C13H18ClNO2S [P-1]
functional: r2SCAN+rVV10
energy above the convex hull: 173 meV per atom
E_coh: 4.58 eV per atom
D_calc: 1.47 g/cc